DFT results

formula & space group & system & method & remark & result \\
\hline
monoclinic Na₃Co(CO₃)(PO₄) (sodium cobalt carbonophosphate) & P2₁ & - & r2SCAN+U and HSE06 & - & static dielectric constant 6.8 \\
triclinic C₄H₆O₂S₄ & P1̄ & - & r2SCAN+rVV10 & - & energy above hull 158 meV/atom; cohesive energy 4.21 eV/atom; density 1.77 g/cm³ \\
SrCaB5O9Cl·H2O & P1 & - & DFT-r2SCAN & signs depend on the cell's orientation & piezoelectric strain coefficient (d11) 1.2 pC/N; piezoelectric strain coefficient (d12) -0.4 pC/N; piezoelectric strain coefficient (d13) 1.5 pC/N; piezoelectric strain coefficient (d14) -5.5 pC/N; piezoelectric strain coefficient (d15) -1.0 pC/N; piezoelectric strain coefficient (d16) -1.8 pC/N \\
monoclinic C₁₂H₁₀CrO₆ & P2₁ & - & r2SCAN with spin–orbit coupling & - & valence spin splitting 4 meV; conduction spin splitting 0.00 meV \\
Sr2AgCuSe2F2 & P-4m2 & electrons & HSE06 with spin–orbit coupling & - & Seebeck coefficient at 900 K (doping 1e+18 per cm³) -482 μV/K; Seebeck coefficient at 900 K (doping 1e+19 per cm³) -288 μV/K; Seebeck coefficient at 900 K (doping 1e+20 per cm³) -119 μV/K \\
monoclinic Ti₆Al₃CN₂ & C2/m & - & DFT-PBEsol & - & lowest optical phonon at the zone centre (negative if imaginary) 184.0 cm⁻¹ \\
rhombohedral CuAg₃Al₃ & R3m & - & EAM (force field) & - & lowest optical phonon at the zone centre (negative if imaginary) 33.85 cm⁻¹ \\
Im-3m W(110) on P42/nmc HfO2(100), fit 2 & - & - & r2SCAN+rVV10 with HSE06 band edges & this method failed a lab check: a barrier's change between two metals on one substrate & electron barrier 2.08 eV; hole barrier 4.23 eV \\